KZnBe3F9 [P-6c2, no. 188] by DFT-r2SCAN -> mean phonon frequency (K) 112 cm-1, mean phonon frequency (Zn) 191 cm-1, mean phonon frequency (Be) 715 cm-1, mean phonon frequency (F) 316 cm-1
rhombohedral CaF$_{6}$Mo(01-12) surface [R-3], terminated by F over 2 F, from the bulk band edges by DFT-HSE06 -> surface electron affinity 5.09 eV
trigonal ytterbium(II) iodide [P-3m1] by r2SCAN + spin-orbit coupling (remark: The undoped crystal's own electrons and holes change the coefficient by 10 μV/K or more up to 10¹⁹ per cm³ at 300 K, up to 10²¹ at 600 K and up to 10²¹ at 900 K, and the second set's often at heavier doping and lower temperature too. Those values, of which some even have their sign reversed, hang on the gap, and on giving electrons and holes the same relaxation time. r2SCAN usually makes a gap too narrow. HSE06 gives these bands a gap of 2.43 eV; The holes are so heavy that they may hop rather than move in bands, which the calculation assumes) -> undoped Seebeck coefficient (a, 300 K) -622 μV/K, undoped Seebeck coefficient (a, 600 K) -331 μV/K, undoped Seebeck coefficient (a, 900 K) -246 μV/K, undoped Seebeck coefficient (c, 300 K) -619 μV/K, undoped Seebeck coefficient (c, 600 K) -292 μV/K, undoped Seebeck coefficient (c, 900 K) -184 μV/K
hexagonal AuIn$_{4}$Pd$_{7}$ [P-6m2] by SCAN -> formation energy -0.48 eV/atom